Computed values

compound & space group & theory & result \\
\hline
hexagonal manganese iron indium oxide (MnFeIn2O6) & No. 187 & r2SCAN+U & unit-cell volume (10 atoms) 117.2 Å³ \\
CuZnCr4Se8 & F-43m & r²SCAN & cell volume V (Z = 4) 1144 Å³; volume per atom 20.43 Å³ \\
Ti4CrCN4 & I4mm & SevenNet-l3i5 (machine-learned potential) & volume of the conventional unit cell (20 atoms) 192.4 Å³ \\
rutile magnesium fluoride & - & OFR2 & conventional cell volume (6 atoms) 64.50 Å³; volume per atom 10.75 Å³ \\
monoclinic intermetallic VAl & No. 11 & GGA-PBEsol & unit cell volume 55.63 Å³; number of atoms in the cell 4; volume per atom 13.91 Å³ \\
tetragonal intermetallic Cr11Fe2Al & No. 123 & r²SCAN & cell volume 179.2 Å³; number of formula units Z 1 \\
HZO & No. 119 & GGA-PBEsol & unit-cell volume (12 atoms) 168.6 Å³; volume per atom 14.05 Å³ \\
monoclinic hafnium germanate & No. 12 & GGA-PBEsol & unit cell volume (24 atoms) 306.8 Å³ \\
monoclinic As3LiNa2S6 & No. 10 & GGA-PBE & unit-cell volume 222.8 Å³; number of formula units Z 1 \\
orthorhombic calcium nickel germanide (CaNiGe) & No. 62 & r²SCAN & unit cell volume (Z = 4) 214.1 Å³ \\
Ge2HfTiO6 & P4/mmm & CHGNet 0.3.0 (machine-learned potential) & unit cell volume 127.3 Å³; number of formula units Z 1 \\
rhombohedral cesium actinium chloride (Cs3AcCl6) & No. 148 & GGA-PBE & conventional cell volume (hexagonal axes, 60 atoms) 2840 Å³ \\
trigonal indium gallium phosphide (InGa3P4) & No. 156 & GFN1-xTB (tight binding) & cell volume 370.8 Å³; number of atoms in the cell 16 \\
orthorhombic titania & No. 61 & r²SCAN & volume of the unit cell (Z = 24) 682.6 Å³ \\
tetragonal intermetallic WRu2Ga & No. 123 & HSE & unit cell volume 55.67 Å³; number of atoms in the cell 4 \\
orthorhombic potassium manganese oxide (K3Mn2O4) & No. 70 & PBE+U & cell volume V (72 atoms) 1239 Å³ \\